Task: estimate the DFT-r2SCAN result for yttrium(III) carbonate (Y2(CO3)3) [I2_13, no. 199] (remark: signs depend on the cell's orientation).
Answer: Pockels tensor component r41 -0.47 pm/V

Q: What does DFT-r2SCAN give for Y3CuSiS7 [P63] (remark: signs depend on the cell's orientation)?
A: The Pockels tensor component r33 is -1.46 pm/V, the Pockels tensor component r13 is 0.88 pm/V, the Pockels tensor component r51 is 0.08 pm/V and the Pockels tensor component r41 is -0.02 pm/V.

Task: estimate the DFT-r2SCAN result for K3TaF8 [P63mc] (remark: signs depend on the cell's orientation).
Answer: Pockels tensor component r33 -0.18 pm/V, Pockels tensor component r51 -0.08 pm/V and Pockels tensor component r13 0.04 pm/V

Q: What does r²SCAN and r²SCAN+rVV10 give for Te2SO7 [Pmn21] (remark: signs depend on the cell's orientation)?
A: The Pockels tensor component r33 is -11.4 pm/V, the Pockels tensor component r23 is -6.80 pm/V, the Pockels tensor component r13 is -4.45 pm/V, the Pockels tensor component r42 is -3.35 pm/V and the Pockels tensor component r51 is 1.15 pm/V.